Zn2Sc5Sb (I4/mcm, no. 140) | r2SCAN | energy above hull 15 meV/atom | cohesive energy 3.74 eV/atom | states at Fermi level 0.70 per eV per atom | unenhanced Sommerfeld coefficient 13.28 mJ/(mol K²) | density 4.68 g/cm³ | formation energy with spin-orbit coupling -0.534 eV/atom
Au3Cu4Mg2 (C2/m, no. 12) | r2SCAN | energy above hull 78 meV/atom | cohesive energy 3.47 eV/atom | states at Fermi level 0.26 per eV per atom | unenhanced Sommerfeld coefficient 5.58 mJ/(mol K²) | density 11.18 g/cm³ | formation energy with spin-orbit coupling -0.230 eV/atom
Ra2CrH6 (Fm-3m) | r2SCAN | energy above hull 0.0 meV/atom | cohesive energy 2.69 eV/atom | states at Fermi level 0.31 per eV per atom | unenhanced Sommerfeld coefficient 6.57 mJ/(mol K²) | density 5.95 g/cm³ | formation energy with spin-orbit coupling -0.416 eV/atom
ReYbSr2O6 (Fm-3m, no. 225) | r2SCAN | energy above hull 42 meV/atom | cohesive energy 5.81 eV/atom | states at Fermi level 0.51 per eV per atom | unenhanced Sommerfeld coefficient 12.1 mJ/(mol K²) | density 7.56 g/cm³
InZnZr2 (P4/mmm, no. 123) | r2SCAN | energy above hull 40 meV/atom | cohesive energy 4.16 eV/atom | states at Fermi level 0.88 per eV per atom | unenhanced Sommerfeld coefficient 8.28 mJ/(mol K²) | density 7.49 g/cm³
CuPd9Ta2 (P4/mmm, no. 123) | r2SCAN | energy above hull 1 meV/atom | cohesive energy 5.11 eV/atom | states at Fermi level 0.25 per eV per atom | unenhanced Sommerfeld coefficient 7.2 mJ/(mol K²) | density 12.84 g/cm³ | formation energy with spin-orbit coupling -0.385 eV/atom
Sr2Pd5Ag5 (Pmmm) | r2SCAN | energy above hull 14 meV/atom | cohesive energy 3.56 eV/atom | states at Fermi level 0.25 per eV per atom | unenhanced Sommerfeld coefficient 7.0 mJ/(mol K²) | density 8.66 g/cm³
CuNi3CaB (P6/mmm, no. 191) | r2SCAN | energy above hull 0.0 meV/atom | cohesive energy 4.68 eV/atom | states at Fermi level 0.29 per eV per atom | unenhanced Sommerfeld coefficient 4.14 mJ/(mol K²) | density 6.44 g/cm³
ordered FrMg0.5Zn1.5F6 (R-3m, no. 166) | r2SCAN | energy above hull 0.0 meV/atom | states at Fermi level 0.27 per eV per atom | unenhanced Sommerfeld coefficient 5.85 mJ/(mol K²) | density 5.38 g/cm³ | formation energy with spin-orbit coupling -2.655 eV/atom
Cs2Sn2As2Se (C2/m) | r2SCAN+rVV10 | energy above hull 112 meV/atom | cohesive energy 3.06 eV/atom | states at Fermi level 0.24 per eV per atom | unenhanced Sommerfeld coefficient 3.92 mJ/(mol K²) | density 4.76 g/cm³ | formation energy with spin-orbit coupling -0.581 eV/atom
Nb3Mn2Fe (P4/mmm) | r2SCAN | energy above hull 81 meV/atom | cohesive energy 5.03 eV/atom | states at Fermi level 0.62 per eV per atom | unenhanced Sommerfeld coefficient 8.76 mJ/(mol K²) | density 8.60 g/cm³
Rh4La3P4 (Immm, no. 71) | r2SCAN | energy above hull 16 meV/atom | cohesive energy 5.62 eV/atom | states at Fermi level 0.38 per eV per atom | unenhanced Sommerfeld coefficient 9.9 mJ/(mol K²) | density 7.72 g/cm³
IrSc2 (Fd-3m, no. 227) | r2SCAN | energy above hull 49 meV/atom | cohesive energy 5.86 eV/atom | states at Fermi level 1.08 per eV per atom | unenhanced Sommerfeld coefficient 7.62 mJ/(mol K²) | density 8.11 g/cm³ | formation energy with spin-orbit coupling -0.792 eV/atom
YCa2SrS4 (P2/m, no. 10) | r2SCAN | energy above hull 40 meV/atom | cohesive energy 5.11 eV/atom | states at Fermi level 0.23 per eV per atom | unenhanced Sommerfeld coefficient 4.40 mJ/(mol K²) | density 3.41 g/cm³
Eu2O2Cl (P-3m1) | r2SCAN | energy above hull 0.0 meV/atom | cohesive energy 5.45 eV/atom | states at Fermi level 1.71 per eV per atom | unenhanced Sommerfeld coefficient 20.15 mJ/(mol K²) | density 6.47 g/cm³
V2Fe3Co4 (C2/m) | r2SCAN | energy above hull 120 meV/atom | cohesive energy 4.77 eV/atom | states at Fermi level 0.76 per eV per atom | unenhanced Sommerfeld coefficient 16.20 mJ/(mol K²) | density 7.95 g/cm³
AuPdBa3 (C2/m, no. 12) | r2SCAN | energy above hull 28 meV/atom | cohesive energy 3.29 eV/atom | states at Fermi level 0.64 per eV per atom | unenhanced Sommerfeld coefficient 7.55 mJ/(mol K²) | density 6.56 g/cm³ | formation energy with spin-orbit coupling -0.557 eV/atom
Zn2Co3Hf2 (C2/m, no. 12) | r2SCAN | energy above hull 28 meV/atom | cohesive energy 4.51 eV/atom | states at Fermi level 0.24 per eV per atom | unenhanced Sommerfeld coefficient 3.92 mJ/(mol K²) | density 10.93 g/cm³ | formation energy with spin-orbit coupling -0.248 eV/atom
RuZr2Sc (Immm, no. 71) | r2SCAN | energy above hull 19 meV/atom | cohesive energy 5.79 eV/atom | states at Fermi level 0.62 per eV per atom | unenhanced Sommerfeld coefficient 5.80 mJ/(mol K²) | density 6.70 g/cm³
Bi2TlCs2 (C2/c, no. 15) | r2SCAN+rVV10 | energy above hull 51 meV/atom | cohesive energy 2.20 eV/atom | states at Fermi level 0.22 per eV per atom | unenhanced Sommerfeld coefficient 2.55 mJ/(mol K²) | density 6.59 g/cm³ | formation energy with spin-orbit coupling -0.441 eV/atom
PuCe2O4Te (P4/mmm, no. 123) | r2SCAN+U | energy above hull 19 meV/atom | states at Fermi level 0.66 per eV per atom | unenhanced Sommerfeld coefficient 12.48 mJ/(mol K²) | density 8.15 g/cm³ | states at Fermi level with spin-orbit coupling 0.61 per eV per atom
Pr3Cu2CmO8 (P4mm, no. 99) | r2SCAN | energy above hull 0.0 meV/atom | states at Fermi level 0.18 per eV per atom | unenhanced Sommerfeld coefficient 0.52 ×10⁻⁴ k_B/K per atom | density 7.93 g/cm³ | net moment without 4f moments 0.00 μB per formula unit
Sn6AcLa (P4/mmm, no. 123) | r2SCAN | energy above hull 8 meV/atom | cohesive energy 3.90 eV/atom | states at Fermi level 0.66 per eV per atom | unenhanced Sommerfeld coefficient 12.48 mJ/(mol K²) | density 7.81 g/cm³ | formation energy with spin-orbit coupling -0.526 eV/atom
CuSc3N (Cmcm, no. 63) | r2SCAN | energy above hull 67 meV/atom | cohesive energy 5.09 eV/atom | states at Fermi level 0.49 per eV per atom | unenhanced Sommerfeld coefficient 5.80 mJ/(mol K²) | density 4.32 g/cm³